First-principles data

With r2SCAN, we obtain for Ca2ZnN2 (I4/mmm, no. 139) a volume of the unit cell of 159.5 Å³ and a number of formula units Z of 2.